{"formula": "amorphous SiBBaTiOx (Si:B:Ba:Ti = 61:26:7:6)", "xc": "r2SCAN+rVV10", "remark": "a learned potential made the glass", "density [g/cm³]": 2.502, "Young's modulus [GPa]": 49.021, "mean coordination of the cations": 3.991, "mean bond length [Å]": 1.734, "formation energy [eV/atom]": -2.919}
{"formula": "potassium lithium protactinium selenide (KLiPaSe₃)", "sg": "P2₁/m, No. 11", "xc": "r2SCAN+rVV10", "quadrupole coupling size (Li) [MHz]": 0.043, "highest NQR line (Li) [MHz]": 0.023}
{"formula": "barium selenide (BaSe₃)", "sg": "P4̄2₁m, No. 113", "case": "Sb substituting for Se, site 2c at 0 0.5 0.17", "xc": "DD-RSH-CAM", "transition level above valence band (+1/0) [eV]": 0.68, "transition level below conduction band (+1/0) [eV]": 1.47, "transition level above valence band (0/-1) [eV]": 1.11, "transition level below conduction band (0/-1) [eV]": 1.04}
{"formula": "GaHgSbTe", "sg": "R3m, No. 160", "case": "(112̄0)-oriented surface, 4.4 Å film", "xc": "DFT-PBEsol", "surface energy [J/m2]": 0.27}
{"formula": "nickel aluminum silicide (Ni₂Al₂Si)", "sg": "P3̄m1, No. 164", "xc": "DFT-r2SCAN", "bulk modulus [GPa]": 164}
{"formula": "O₆SeSrV", "sg": "P3̄1c, No. 163", "xc": "DFT-r2SCAN", "rms displacement at 298 K (Sr, c) [Å]": 0.075, "rms displacement at 298 K (Sr, perpendicular to c) [Å]": 0.098, "rms displacement at 298 K (V, c) [Å]": 0.087, "rms displacement at 298 K (V, perpendicular to c) [Å]": 0.071, "rms displacement at 298 K (Se, c) [Å]": 0.079, "rms displacement at 298 K (Se, perpendicular to c) [Å]": 0.067}
{"formula": "Pd-Cu-In compound Pd₃Cu₂In", "sg": "C2/m, No. 12", "case": "Mg substituting for In, 1 in 6", "xc": "HSEsol", "density of states within about 0.4 eV of the Fermi level [states/eV per atom]": 0.208}
{"formula": "RuRh7Pt4", "sg": "P-3m1", "xc": "DFT-r2SCAN", "states at the Fermi level [per eV per atom]": 1.37}
{"formula": "Pa-Ta-Al compound Pa₂Ta₄Al₇", "sg": "R3̄m, No. 166", "xc": "DFT-r2SCAN", "net magnetic moment [μB/atom]": 0.19}
{"formula": "Sr6HoSc(BO3)6", "sg": "R-3", "xc": "DFT-r2SCAN", "bulk over shear modulus": 1.72, "longitudinal sound speed [km/s]": 5.61, "transverse sound speed [km/s]": 3.21, "mean sound speed [km/s]": 3.57, "Debye temperature [K]": 457, "minimum lattice thermal conductivity [W/(m K)]": 1.2}
{"formula": "AgMn2SnCl8", "sg": "P2/m", "xc": "r2SCAN+U", "states at Fermi level with spin-orbit coupling [per eV per atom]": 0.06}
{"formula": "TaVW6", "sg": "P4/mmm", "xc": "DFT-r2SCAN", "mean Bader basin volume (Ta) [Å³]": 13.7, "mean Bader basin volume (V) [Å³]": 10.2, "mean Bader basin volume (W) [Å³]": 17.0}
{"formula": "amorphous Sb–Se–S (28 at.% Sb, 52 at.% Se and 20 at.% S)", "xc": "r2SCAN+rVV10", "remark": "a learned potential made the glass", "density [g/cm³]": 4.66}
{"formula": "barium magnesium germanide (BaMgGe)", "sg": "P4/nmm, No. 129", "case": "free carriers (electrons)", "xc": "r2SCAN + spin-orbit coupling", "remark": "The undoped crystal's own electrons and holes change the coefficient by 10 μV/K or more up to 10²⁰ per cm³ at 300 K, up to 10²⁰ at 600 K and up to 10²⁰ at 900 K, and the second set's often at heavier doping and lower temperature too. Those values, of which some even have their sign reversed, hang on the overlap, and on giving electrons and holes the same relaxation time. r2SCAN can close a real gap. HSE06 gives these bands no gap", "highest power factor over relaxation time (300 K) [×10¹⁰ W/(m K² s)]": 1.3, "highest power factor over relaxation time (600 K) [×10¹⁰ W/(m K² s)]": 6.3, "highest power factor over relaxation time (900 K) [×10¹⁰ W/(m K² s)]": 13}
{"formula": "nickel silicide (NiSi)", "sg": "P4/nmm, No. 129", "xc": "DFT (LDA)", "formation energy [eV/atom]": -0.55, "experimental value": "NiSi (Pnma): formation enthalpy = -0.442 eV/atom (298 K)"}
{"formula": "Rb3(O2)F2", "sg": "Immm", "xc": "DFT-r2SCAN", "electrons per atom (filled shells, Rb 4p)": 6.0, "band centre from the valence band top (filled shells, Rb 4p) [eV]": -10.27, "electrons per atom (filled shells, O 2p)": 4.3, "band centre from the valence band top (filled shells, O 2p) [eV]": -4.32, "electrons per atom (filled shells, F 2p)": 5.8, "band centre from the valence band top (filled shells, F 2p) [eV]": -2.99}